| formula | space group | functional | cell volume V (10 atoms) [Å³] | volume per atom [Å³] |
|---|---|---|---|---|
| NbHfCa2O6 | P4/mmm | GGA-PBEsol | 130.1 | 13.01 |